DFT results

orthorhombic Sc5P4As (Immm) by HSE06 hybrid DFT → formation energy per atom -1.7 eV atom⁻¹
monoclinic InGaTe3 (Cc), electron transport by HSE06 + SOC → maximum PF/τ at 300 K 12 ×10¹⁰ W/(m K² s), maximum PF/τ at 600 K 35 ×10¹⁰ W/(m K² s), maximum PF/τ at 900 K 64 ×10¹⁰ W/(m K² s)
tetragonal CuBeGaSe3 (I-42d) by HSE06 hybrid DFT → calculated minimum vertical gap between the valence and conduction bands 2.15 eV
monoclinic CeZrPd2Sb2 (C2/m) by DFT (PBEsol) → volume 21 Å^3/atom